Simulation summary

crystal, space group, method, result
rhombohedral FeNbMoO₇, No. 146, DFT-r2SCAN, "unit-cell volume (hexagonal axes, Z = 3) 587.1 Å³; volume per atom 19.57 Å³"
Ir2PdZnB2, Cc, DFT-PBE, conventional cell volume (24 atoms) 301.9 Å³; volume per atom 12.58 Å³
α-lanthanum carbide, -, DFT-PBE, cell volume V 102.5 Å³; number of atoms in the cell 6
tetragonal CsAuO, No. 139, DFT-PBE, unit cell volume 680.4 Å³; number of atoms in the cell 24
YB6, Pm-3m, DFT (LDA), conventional cell volume 65.86 Å³; number of atoms in the cell 7
triclinic KCaI₂Br, No. 1, DFT-r2SCAN, unit cell volume (10 atoms) 423.1 Å³
tetragonal ordered Mg₀.₂Cd₀.₄Hg₀.₄Te, No. 119, DFT-r2SCAN, unit cell volume 701.5 Å³; number of atoms in the cell 20
monoclinic Nb₂W₅, No. 12, MACE-MPA-0 (machine-learned potential), cell volume 232.4 Å³; number of atoms in the cell 14